First-principles data

TiMgGa (space group P6_3/mmc) / PET-MAD-S 1.6 (machine-learned potential) / conventional cell volume (Z = 2): 102.5 Å³
Zr3TiSe8 (space group Cm) / r2SCAN meta-GGA / volume of the conventional unit cell: 553.8 Å³ / number of formula units Z: 2 / volume per atom: 23.08 Å³
CrB-type scandium monosilicide / DFT-LDA / cell volume V (8 atoms): 137.5 Å³ / volume per atom: 17.19 Å³
CoRh2Te4 (space group C2/m) / GGA-PBE / cell volume: 303.4 Å³ / number of formula units Z: 2
wurtzite indium nitride (space group P6_3mc) / GGA-PBEsol / unit cell volume (Z = 2): 61.64 Å³
ordered NbRhAs0.75P0.25 (space group Pm) / PET-OMat-S (machine-learned potential) / cell volume V (12 atoms): 184.8 Å³ / volume per atom: 15.40 Å³
Hf2ZrTiTe8 (space group C2/m) / r2SCAN+rVV10 / unit-cell volume: 719.9 Å³ / number of formula units Z: 2
Ca2CoZn2 (space group Immm) / GGA-PBEsol / volume of the unit cell (10 atoms): 204.6 Å³